r2SCAN run on hexagonal Hf5NiSb3 in P6_3/mcm finished: unscreened plasma energy of free electrons = 3.27 eV, least unscreened plasma energy over polarisations = 2.33 eV, lowest plasmon = 18.87 eV, sunlight absorbed by an opaque piece = 45 %, daylight through a 10 nm film = 23 %, width of hyperbolic range = 0.00 eV
r2SCAN+rVV10 run on hexagonal Ni2P finished: density = 7.61 g/cm³, cohesive energy = 4.96 eV/atom, states at Fermi level = 0.632 per eV per atom [observed: density 7.33 g/cm³ (hexagonal)]
HSE06 run on cubic ZrFeIrIn in F-43m finished: calculated band gap = 0.00 eV
r2SCAN run on Sc3Pt4In in R-3m finished: mean Bader charge (Sc) = 1.69 e, mean Bader charge (Pt) = -1.42 e, mean Bader charge (In) = 0.60 e
HSE06 run on melt-quenched amorphous hafnium-silicon-oxygen (16.7 at.% Hf, 16.7 at.% Si and 66.7 at.% O), Re substituting for Hf (Re_Hf) (remark: this method failed its lab check; a learned potential made the glass) finished: standard deviation over sites of the transition level above valence band (+3/+2) = 0.70 eV, standard deviation over sites of the transition level above valence band (+2/+1) = 0.55 eV, standard deviation over sites of the transition level above valence band (+1/0) = 0.56 eV, standard deviation over sites of the transition level above valence band (0/-1) = 0.28 eV, standard deviation over sites of the transition level above valence band (+2/0) = 0.48 eV
r2SCAN run on double perovskite Ba2ZnWO6, temp. 600 K finished: median free path (heat carriers) = 4.5 nm, median speed (heat carriers) = 2.6 km/s, median lifetime (heat carriers) = 2.1 ps
r2SCAN run on hexagonal TmTa2B6 in P6/mmm finished: width of the hyperbolic range of photon energy = 0.00 eV, chroma C* = 2, lightness L* = 74.9, redness a* = 2, yellowness b* = 2, least plasma energy over polarisations = 6.25 eV
SevenNet-l3i5 (machine-learned potential) run on orthorhombic CoNiAgIr in Pmm2, -0.5% [010] uniaxial strain finished: lowest optical phonon at the zone centre (negative if imaginary) = 60.87 cm⁻¹
PET-OMAD-S (machine-learned potential) run on orthorhombic LaCu4In in Cmmm finished: lowest optical phonon at the zone centre (negative if imaginary) = 54.73 cm⁻¹
r2SCAN run on tetragonal Sr2PtCu3Ge4 in P-4m2 finished: field gradient Vzz (Sr) = -0.75 ×10²¹ V/m², field gradient's asymmetry (Sr) = 0.33, quadrupole coupling size (Sr) = 5.55 MHz, highest NQR line (Sr) = 0.917 MHz
r2SCAN run on monoclinic Zr2NiP in P2_1/m finished: rms displacement along one axis at 298 K (Zr) = 0.064 Å, rms displacement along one axis at 298 K (Ni) = 0.071 Å, rms displacement along one axis at 298 K (P) = 0.067 Å
mBEEF run on Ti2CSi MAX phase, +0.5% biaxial strain parallel to (0001) finished: volume = 12.8 Å³ per atom
r2SCAN run on trigonal LaMgCuP2 in P3m1 finished: mean on site force constant (La) = 128 N/m, mean on site force constant (Mg) = 107 N/m, mean on site force constant (Cu) = 36 N/m, mean on site force constant (P) = 127 N/m
SevenNet-l3i5 (machine-learned potential) run on hexagonal Mn3S2Te in P6_3mc finished: bulk modulus = 44 GPa
r2SCAN run on tetragonal SrNiGeN in P4/nmm finished: unscreened plasma energy of free electrons = 2.97 eV, least unscreened plasma energy over polarisations = 2.03 eV, lowest plasmon = 13.97 eV, sunlight absorbed by an opaque piece = 60 %, daylight through a 10 nm film = 47 %, width of hyperbolic range = 0.00 eV
r2SCAN+rVV10 run on monoclinic K4SbBr in C2/c finished: field gradient Vzz (Sb) = 6.45 ×10²¹ V/m², field gradient's asymmetry (Sb) = 0.25, quadrupole coupling size (Sb) = 84.7 MHz, highest NQR line (Sb) = 25.1 MHz, field gradient Vzz (Br) = -0.47 ×10²¹ V/m², field gradient's asymmetry (Br) = 0.25
r2SCAN run on NiIrSn4 in P4/mmm finished: mean interband ε2 from 800 to 2500 nm = 28
r2SCAN+rVV10 run on orthorhombic Rb2ZnTe2 in Ibam finished: energy above hull = 0.0 meV/atom, cohesive energy = 2.71 eV/atom, density = 4.30 g/cm³, formation energy with spin-orbit coupling = -1.032 eV/atom
r2SCAN run on Ra2CaSeO6 in Fm-3m finished: highest NQR line (O) = 2.81 MHz
r2SCAN+rVV10 run on monoclinic Tl2Mg2USe6 in C2/m finished: nearest neighbours (U–Se) = 2.69 Å, nearest neighbours (Mg–Se) = 2.74 Å, nearest neighbours (Tl–Se) = 3.21 Å
r2SCAN+U+rVV10 run on WBr3Cl in P-1 finished: energy above hull = 35 meV/atom, density = 5.40 g/cm³
r2SCAN run on monoclinic LaCo3O6 in C2/m finished: net moment = 0.00 μB per atom
HSE06 run on monoclinic Li3Fe3O8 in C2/m finished: calculated band gap = 1.51 eV
LAK run on matlockite-type PbBrF finished: isotropic shear modulus = 17.0 GPa, isotropic Young's modulus = 44.9 GPa, isotropic Poisson's ratio = 0.324, elastic constant C11 = 77.7 GPa, elastic constant C12 = 39.2 GPa, elastic constant C13 = 35.2 GPa
r2SCAN run on EuPt2 in Fd-3m finished: shear modulus = 62.4 GPa, Young's modulus = 164 GPa, Poisson ratio = 0.31, density = 15.5 g/cm³, hydrostatic bulk modulus = 146 GPa, universal anisotropy index = 0.15
r2SCAN run on BaPtGe1.5Si1.5 in I4mm, random alloy finished: volume = 20.7 Å³ per atom
r2SCAN+rVV10 run on melt-quenched amorphous Hf0.65Si0.22Y0.13Ox (remark: a learned potential made the glass) finished: mean Born charge (Hf) = 4.84 e, mean Born charge (O) = -2.28 e, mean Born charge (Si) = 3.45 e, mean Born charge (Y) = 3.86 e
r2SCAN+DMFT at 600 K with a fixed double counting run on tetragonal Fe3RhAl4 in P4/mmm, double counting: fixed, bands: r2scan, kelvin: 600 finished: magnetic ions' share of the states at the poorer edge of the gap by DMFT, taken as 0 if there is no gap or a wide band sets it = 0.00 %
PBE0 run on β-Ga2O3 in C2/m, Hf on Ga's site next to Hf on Ga's site finished: binding energy (positive if they attract) (Hf_Ga(+1) + Hf_Ga(+1) → Hf_Ga–Hf_Ga(+2)) = -0.32 eV
r2SCAN+rVV10 run on tetragonal ordered Hg0.5Zn0.5As2 in P4_1 finished: density = 6.31 g/cm³, energy above competing phases = 42 meV/atom, cohesive energy = 2.50 eV/atom
r2SCAN run on trigonal NbVC in P3m1 finished: energy of formation = -0.51 eV per atom
r2SCAN+rVV10 run on Ba3Sb2 in R-3c finished: energy above hull = 109 meV/atom, cohesive energy = 3.64 eV/atom, density = 4.25 g/cm³, formation energy with spin-orbit coupling = -1.193 eV/atom [observed: Ba3Sb2 (phase not stated): formation enthalpy -733 kJ/mol]